LiO2Br (P42/ncm, #138)
functional: rev-vdW-DF2
volume of the conventional unit cell: 225.1 Å³
number of formula units Z: 4
volume per atom: 14.07 Å³

HfSn2O6 (Pmn21)
functional: HSE06
volume of the conventional unit cell (18 atoms): 219.8 Å³
volume per atom: 12.21 Å³

Bi24V2O41 (C2)
functional: r2SCAN
volume of the conventional unit cell: 2179 Å³
number of formula units Z: 2

NpYCN (P4/nmm, #129)
functional: r2SCAN
volume of the conventional unit cell (Z = 2): 123.9 Å³